Simulation summary

Formula	Space group	System	Functional	Median phonon MFP for thermal transport [nm]	Median group speed of heat-conducting phonon modes [km s⁻¹]	Median lifetime of heat-carrying phonons [ps]
orthorhombic Ga2Se2S	Imm2, no. 44	at a temperature of 300 K	r2SCAN+rVV10	63	2.0	27
cotunnite-type ThS2	-	at a temperature of 600 K	r²SCAN	8.3	2.0	4.2
tetragonal Ba2CuO2F2	I4/mmm, no. 139	at a temperature of 300 K	r²SCAN	7.9	2.5	3.8
tetragonal BeZnSi2P4	I-4, no. 82	at a temperature of 600 K	r²SCAN	190	3.9	41